Computed values

Within r²SCAN, Zn2OSe (#122) is found to have a largest longitudinal e of 0.37 C/m², a largest longitudinal d of 3.5 pC/N, a largest shear d of 6.3 pC/N, a size of hydrostatic d of 0.0 pC/N, a largest longitudinal g of 35.0 mV m/N and a largest thickness coupling k2 of 0.8 %.